{"formula": "cadmium(II) chloride", "sg": "P3̄m1", "xc": "PET-OMAD-S+D3(BJ) (machine-learned potential)", "volume of the conventional unit cell [Å³]": 69.81, "number of atoms in the cell": 3}